Computed values

1. Co4Ga in I4/m, -3.6% biaxial strain in the (001) plane, other dimensions held: DFT-LDA calculated VBM–CBM gap 0.00 eV
2. tetragonal zinc manganese tin oxide ZnMnSnO<sub>4</sub> in P4<sub>1</sub>22, no. 91: r2SCAN+U and HSE06 static dielectric constant ε<sub>0</sub> 10.6
3. KCoZrS3 in P21/m: r2SCAN meta-GGA Co quadrupolar coupling constant C<sub>Q</sub> (absolute value) 20.8 MHz, highest zero-field quadrupole resonance frequency of the Co nuclei 4.42 MHz, zirconium electric field gradient (V<sub>zz</sub>) 1.43 ×10²¹ V/m², asymmetry parameter η of the Zr EFG tensor 0.72, Zr quadrupolar coupling constant C<sub>Q</sub> (absolute value) 6.07 MHz, highest zero-field quadrupole resonance frequency of the Zr nuclei 1.68 MHz
4. SrZr6O2F22 in P63mc, self-trapped hole: r2SCAN meta-GGA (remark: The perfect crystal gains by a distortion that a defect or a carrier set off in another calculation, so it is probably unstable at 0 K, and these numbers are for the undistorted form) trapping energy 1.86 eV, level position above the VBM 3.68 eV, lattice distortion energy 1.82 eV
5. tetragonal intermetallic Ti<sub>5</sub>Co<sub>3</sub> in P4/mmm, no. 123, at p = 9 GPa: r2SCAN meta-GGA density of states within about 0.2 eV of the Fermi energy 0.681 states/eV per atom, spin polarization near the Fermi level 21.57 %, largest atomic spin magnetic moment 1.205 Bohr magnetons
6. R-3c AlF3(0001) on C2/c Ta2O5(100): r2SCAN+rVV10 d<sub>min</sub> (film–substrate) 1.81 Å
7. Br6K5Rb in C2/m: r2SCAN+rVV10 hole effective mass m<sub>h</sub>* at 4° to the [101] axis 3.0 m_e, hole effective mass along the b axis 3.0 m_e, hole effective mass m<sub>h</sub>* at 4° to the [10−1] axis 3.1 m_e
8. tetragonal strontium zinc aluminum silicide Sr<sub>2</sub>Zn<sub>3</sub>Al<sub>4</sub>Si in P-4m2, no. 115, neutral Zn<sub>i</sub>, 30-atom supercell, elemental reference states: HSE06 hybrid DFT (remark: doubtful: it includes the strain energy of another functional's geometry) formation enthalpy 2.43 eV
9. SrMgP3O2N5 in P21/c: r2SCAN meta-GGA F<sub>vib</sub> including zero-point energy at 50 K 101 meV per atom, F<sub>vib</sub> including zero-point energy at 100 K 100 meV per atom, F<sub>vib</sub> including zero-point energy at 200 K 94 meV per atom, F<sub>vib</sub> including zero-point energy at 298 K 82 meV per atom, F<sub>vib</sub> including zero-point energy at 600 K 18 meV per atom, F<sub>vib</sub> including zero-point energy at 1000 K -118 meV per atom
10. La5Sc4Pt4 in I4/m: r2SCAN meta-GGA ω<sub>p</sub> 2.18 eV, r.m.s. Fermi speed 2.13 ×10⁵ m/s, product of electrical resistivity ρ and carrier mean free path λ 23.7 ×10⁻¹⁶ Ω m², lowest plasma frequency ω<sub>p</sub> 2.12 eV, maximum plasma frequency 2.28 eV, ρ × λ (best axis) 22.0 ×10⁻¹⁶ Ω m²
11. (103) chalcopyrite CdSiSb<sub>2</sub> surface: r2SCAN meta-GGA specific surface energy 0.55 J/m2
12. orthorhombic tantalum ruthenium arsenide TaRuAs in Pnma, no. 62: Eliashberg theory (on r2SCAN's linear response, with PBEsol's spin-orbit correction) r2SCAN electronic specific heat coefficient γ, including any spin-orbit correction 2.02 mJ/(mol K²), superconducting transition temperature from anisotropic Eliashberg theory in r2SCAN, including any correction for spin-orbit coupling 0.0 K, r2SCAN e-ph coupling parameter λ (incl. SOC correction, if any) 0.28, isotropic Eliashberg T<sub>c</sub> (r2SCAN, SOC-corrected where applicable) 0.0 K, electron–phonon coupling constant times mean square phonon energy 87.4 meV², logarithmic average phonon frequency ω<sub>log</sub> in r2SCAN, including any spin-orbit correction 14.0 meV
13. Ca2ZrO4 in Pbam, electrons: HSE06 + spin-orbit coupling Seebeck coefficient S at T = 600 K and doping concentration 1e+18 cm⁻³ -613 uV/K, Seebeck coefficient S at T = 600 K and doping concentration 1e+19 cm⁻³ -416 uV/K, Seebeck coefficient S at T = 600 K and doping concentration 1e+20 cm⁻³ -228 uV/K, Seebeck coefficient S at T = 600 K and doping concentration 1e+21 cm⁻³ -88 uV/K
14. tetragonal magnesium selenate in I-4, no. 82, under biaxial strain of +1.5% in the (001) plane: DFT (PBEsol) volume 19.0 Å^3/atom
15. monoclinic Co<sub>3</sub>SnP<sub>4</sub>O<sub>16</sub> in Pm, no. 6: r2SCAN+U hull distance 49 meV per atom, volumetric mass density 4.07 g/cc, spin-orbit-corrected formation energy per atom -2.031 eV/atom
16. orthorhombic intermetallic La<sub>2</sub>Ni<sub>9</sub>Ga in Cmmm, no. 65: r2SCAN meta-GGA stiffness coefficient c<sub>44</sub> 53.0 GPa, stiffness coefficient c<sub>55</sub> 76.0 GPa, stiffness coefficient c<sub>66</sub> 44.6 GPa
17. Hf2IrIn in P4/mmm: r2SCAN meta-GGA bulk modulus K 141 GPa
18. Mn3Pt7 in C2/m: r2SCAN meta-GGA Fermi-level DOS projected onto Mn 3d orbitals (per eV per Mn atom) 0.23, Fermi-level DOS projected onto Pt 5d orbitals (per eV per Pt atom) 0.71
19. ZnBe2Se3 in Cc, Se on Zn's site: HSE06 hybrid DFT (−1/−2) level relative to the valence band maximum 2.09 eV, (−1/−2) level's depth below the conduction band minimum 1.45 eV
20. cubic cesium carbide CsC<sub>10</sub> in Im-3, no. 204: HSE06 hybrid DFT calculated direct gap E<sub>g</sub>^dir 0.89 eV, calculated energy gap including spin-orbit interaction 0.88 eV
21. monoclinic cesium rubidium silver chloride Cs<sub>2</sub>Rb<sub>3</sub>AgCl<sub>6</sub> in C2/m, no. 12: r2SCAN+rVV10 mean Bader basin volume V<sub>Bader</sub> of Cs 38.8 Å3, mean Bader basin volume V<sub>Bader</sub> of Rb 29.2 Å3, mean Bader basin volume V<sub>Bader</sub> of Ag 24.7 Å3, mean Bader basin volume V<sub>Bader</sub> of Cl 37.3 Å3
22. LuPd4 in I4/m: r2SCAN meta-GGA E<sub>form</sub> -0.70 eV/atom
23. hexagonal intermetallic La<sub>8</sub>IrGa<sub>3</sub> in P6<sub>3</sub>mc, no. 186: r2SCAN meta-GGA 5d-projected electron count per La site in the occupied bands 2.2, barycentre of the filled part of the La 5d band referenced to the Fermi energy -1.60 eV, 4f-projected electron count per La site in the occupied bands 0.2, barycentre of the filled part of the La 4f band referenced to the Fermi energy -1.29 eV, 5d-projected electron count per Ir site in the occupied bands 7.8, barycentre of the filled part of the Ir 5d band referenced to the Fermi energy -2.97 eV
24. orthorhombic lanthanum niobate in Cmc2<sub>1</sub>, no. 36: r2SCAN shifted to the HSE06 gap direct absorption onset at α = 1 μm⁻¹ 4.67 eV, calculated absorption threshold measured from the band-gap energy 0.25 eV, direct absorption onset at α = 10 μm⁻¹ 5.09 eV, α at 589 nm (direct transitions only) 0.00 per μm, ideal solar cell efficiency for a 0.5 μm thick absorber with direct absorption only 0.0 %